DFT results

r2SCAN with HSE06 band edges run on 3C-carborundum in F4̄3m, erbium substitutional on carbon, at the allowed chemical potentials that minimize its formation energy (remark: further charges may be stable) finished: charge-state +3 formation energy (E_F at the VB maximum) = 6.60 eV, charge-state +2 formation energy (E_F at the VB maximum) = 7.69 eV, charge-state +1 formation energy (E_F at the VB maximum) = 9.47 eV, charge-state 0 formation energy (E_F at the VB maximum) = 11.36 eV, charge-state -1 formation energy (E_F at the VB maximum) = 14.23 eV
r2SCAN+rVV10 with HSE06 band edges run on Re6Se7I4 in R3c, No. 161, oxygen-on-iodine substitution (OI), Wyckoff position 6a at (0, 0, 0.14), chemical potentials set by the host's decomposition phases finished: charge-state +1 formation energy (E_F at the VB maximum) = 1.69 eV, charge-state 0 formation energy (E_F at the VB maximum) = 1.35 eV, charge-state -1 formation energy (E_F at the VB maximum) = 1.93 eV
r2SCAN with HSE06 band edges run on Ca2ZnO3 in Cmc21, Fe on Zn's site, in the growth that favours it most (remark: further charges may be stable) finished: charge-state +2 formation energy (E_F at the VB maximum) = -3.22 eV, charge-state +1 formation energy (E_F at the VB maximum) = -2.62 eV, charge-state 0 formation energy (E_F at the VB maximum) = 0.47 eV
r2SCAN+rVV10 with HSE06 band edges run on CdI2-type zirconium diselenide, arsenic-on-selenium substitution (AsSe), growth conditions most conducive to defect formation finished: charge-state +3 formation energy (E_F at the VB maximum) = 1.51 eV, charge-state +2 formation energy (E_F at the VB maximum) = 1.54 eV, charge-state -1 formation energy (E_F at the VB maximum) = 1.71 eV